Computed values

Pb27Sn8MoTe36 (Pmm2, No. 25)
functional: r2SCAN+rVV10
unit cell volume: 2407 Å³
number of atoms in the cell: 72

KGaGe (P6_3/mmc, No. 194)
functional: SevenNet-0+D3(BJ) (machine-learned potential)
unit cell volume (Z = 2): 166.6 Å³

Pb2TiSnO6 (Amm2, No. 38)
functional: PBEsol
unit cell volume (20 atoms): 261.4 Å³

CaAu2Al (P6_3/mmc, No. 194)
functional: r2SCAN+rVV10
unit cell volume (Z = 2): 162.9 Å³

CoPtB (Ima2, No. 46)
functional: BLYP
unit cell volume (12 atoms): 138.4 Å³

alpha-B6O
functional: r²SCAN
unit cell volume (hexagonal axes): 307.5 Å³
number of atoms in the cell: 42
volume per atom: 7.321 Å³

Mg4Si6O6N6Te (P-43m, No. 215)
functional: r²SCAN
unit cell volume (Z = 2): 629.3 Å³

Pb2ZrHfO6 (R3m, No. 160)
functional: PBE
unit cell volume (hexagonal axes): 444.9 Å³
number of atoms in the cell: 30

InBN2 (P-3m1, No. 164)
functional: r²SCAN
remark: doubtful: it relaxed to a cell whose proportions differ from the given one's by over 8%
unit cell volume (8 atoms): 110.6 Å³
volume per atom: 13.82 Å³

TiO (Cm, No. 8)
functional: r2SCAN+U
unit cell volume: 306.9 Å³
number of atoms in the cell: 28
volume per atom: 10.96 Å³

HfZr2Al (P4/mmm)
functional: optPBE-vdW
unit cell volume (4 atoms): 83.62 Å³

Ru3Co3Al2 (P-6m2, No. 187)
functional: vdW-DF2
remark: doubtful
unit cell volume: 111.3 Å³
number of atoms in the cell: 8

AlInAsBi (Pmm2, No. 25)
functional: PBEsol
unit cell volume (4 atoms): 119.1 Å³

Ga3P2As (Imm2, No. 44)
functional: GFN1-xTB (tight binding)
unit cell volume: 275.1 Å³
number of atoms in the cell: 12
volume per atom: 22.93 Å³

Ag3PdCu2Sn2 (Amm2)
functional: PBEsol
unit cell volume (Z = 2): 261.6 Å³

Pt2AuZn3 (P4/mmm)
functional: HSE06
unit cell volume: 89.14 Å³
number of formula units Z: 1
volume per atom: 14.86 Å³

AgGa2BiTe2 (I-4m2)
functional: PBE0+SOC
unit cell volume: 377.2 Å³
number of atoms in the cell: 12
volume per atom: 31.44 Å³

Fe5Co3 (Im-3m, No. 229)
functional: PBEsol
unit cell volume (Z = 2): 177.1 Å³

AuCu2Zn (Pmm2, No. 25)
functional: r2SCAN+SOC
unit cell volume (Z = 1): 54.00 Å³

Sr8NiFe6RhO24 (P4/mmm, No. 123)
functional: r²SCAN
unit cell volume: 451.2 Å³
number of formula units Z: 1

Al3BN2P2 (P-4m2, No. 115)
functional: MACE-MPA-0 (machine-learned potential)
unit cell volume: 104.8 Å³
number of formula units Z: 1

Al2PSb (I-42d, No. 122)
functional: PBEsol
unit cell volume: 389.8 Å³
number of atoms in the cell: 16
volume per atom: 24.36 Å³

Ag2CaPbCl6 (R3)
functional: LDA
unit cell volume (hexagonal axes, Z = 3): 736.5 Å³

LiC (Immm, No. 71)
functional: PBEsol
unit cell volume: 91.07 Å³
number of atoms in the cell: 8

Sn (Fmmm, No. 69)
functional: PBEsol
unit cell volume (4 atoms): 105.2 Å³

Cs2NaAgCl6 (Fm-3m, No. 225)
functional: r2SCAN+rVV10
unit cell volume (40 atoms): 1121 Å³

Zr2CoH5 (I4cm, No. 108)
functional: r²SCAN
unit cell volume (32 atoms): 270.1 Å³

Ti3TaO7 (C222_1, No. 20)
functional: SevenNet-l3i5 (machine-learned potential)
unit cell volume (44 atoms): 480.7 Å³
volume per atom: 10.93 Å³

Sc2NiIr5B2 (P4/mbm)
functional: r²SCAN
unit cell volume (Z = 2): 261.4 Å³

Zn3S2Te (I-4m2, No. 119)
functional: PBE
unit cell volume (Z = 2): 276.6 Å³

HfCu2Zn (P4/mmm, No. 123)
functional: PET-MAD-S 1.6 (machine-learned potential)
unit cell volume: 59.66 Å³
number of formula units Z: 1

double perovskite Ba2ScNbO6
functional: r2SCAN+rVV10
unit cell volume: 554.0 Å³
number of formula units Z: 4